Q: What does PBEsol+DMFT give for Fe3Sn4 in C2/m, monoclinic (at p = 1.5 GPa)?
A: The Sommerfeld constant is 93.87 mJ/(mol K²).